Computed values

Within optB88-vdW, AlB7Sb8 (Pmm2) is found to have a unit cell volume of 400.4 Å³, a number of formula units Z of 1 and a volume per atom of 25.03 Å³. Within r2SCAN, Ce$_{2}$Cr$_{4}$Al$_{3}$C$_{3}$ (C2/m) is found to have a unit cell volume (Z = 2) of 343.4 Å³.